Calculated properties

formula	symmetry	theory	result
Y2Au3Sn	#25	DFT (r2SCAN)	⟨q_Bader⟩(Y) 1.79 e; ⟨q_Bader⟩(Au) -1.10 e; ⟨q_Bader⟩(Sn) -0.30 e
Mg4IrAg3	P4/mmm	DFT (r2SCAN)	⟨q_Bader⟩(Mg) 1.57 e; ⟨q_Bader⟩(Ir) -2.13 e; ⟨q_Bader⟩(Ag) -1.39 e
Y3Pt4Sn4	#71	DFT (r2SCAN)	⟨q_Bader⟩(Y) 1.76 e; ⟨q_Bader⟩(Pt) -1.30 e; ⟨q_Bader⟩(Sn) -0.02 e
YNb2Ni9	#166	DFT (r2SCAN)	⟨q_Bader⟩(Y) 1.68 e; ⟨q_Bader⟩(Nb) 1.07 e; ⟨q_Bader⟩(Ni) -0.42 e
KIrP	#129	r2SCAN+rVV10	⟨q_Bader⟩(K) 0.61 e; ⟨q_Bader⟩(Ir) -0.32 e; ⟨q_Bader⟩(P) -0.23 e
La5CoRh	#11	DFT (r2SCAN)	⟨q_Bader⟩(La) 0.72 e; ⟨q_Bader⟩(Co) -1.63 e; ⟨q_Bader⟩(Rh) -1.96 e
Mg3Cu4Al2	#12	DFT (r2SCAN)	⟨q_Bader⟩(Mg) 1.57 e; ⟨q_Bader⟩(Cu) -1.41 e; ⟨q_Bader⟩(Al) 0.47 e
CdZnTe2	P-4m2	r2SCAN+rVV10	⟨q_Bader⟩(Cd) 0.59 e; ⟨q_Bader⟩(Zn) 0.61 e; ⟨q_Bader⟩(Te) -0.60 e
La6AuGe2	#71	DFT (r2SCAN)	⟨q_Bader⟩(La) 0.90 e; ⟨q_Bader⟩(Au) -2.14 e; ⟨q_Bader⟩(Ge) -1.62 e
CaAu10Bi	#47	DFT (r2SCAN)	⟨q_Bader⟩(Ca) 1.55 e; ⟨q_Bader⟩(Au) -0.22 e; ⟨q_Bader⟩(Bi) 0.63 e
Mg2Ti2Ir3	#166	DFT (r2SCAN)	⟨q_Bader⟩(Mg) 1.54 e; ⟨q_Bader⟩(Ti) 1.52 e; ⟨q_Bader⟩(Ir) -2.04 e
Ga7Sn	#139	DFT (r2SCAN)	⟨q_Bader⟩(Ga) -0.01 e; ⟨q_Bader⟩(Sn) 0.07 e
SrVO3	P-1	r2SCAN+U	⟨q_Bader⟩(Sr) 1.66 e; ⟨q_Bader⟩(V) 2.08 e; ⟨q_Bader⟩(O) -1.25 e
MnTiMoO6	#102	r2SCAN+U	⟨q_Bader⟩(Mn) 1.88 e; ⟨q_Bader⟩(Ti) 2.42 e; ⟨q_Bader⟩(Mo) 2.71 e; ⟨q_Bader⟩(O) -1.17 e
Cs2TlVI6	#12	r2SCAN+U+rVV10	⟨q_Bader⟩(Cs) 0.85 e; ⟨q_Bader⟩(Tl) 0.59 e; ⟨q_Bader⟩(V) 1.45 e; ⟨q_Bader⟩(I) -0.62 e
La2CoIr	#38	DFT (r2SCAN)	⟨q_Bader⟩(La) 1.26 e; ⟨q_Bader⟩(Co) -0.79 e; ⟨q_Bader⟩(Ir) -1.72 e